DFT results

| Crystal | Space group | Method | Compression modulus [GPa] |
|---|---|---|---|
| monoclinic CsAuTe3 | C2/c | r2SCAN+rVV10 | 18 |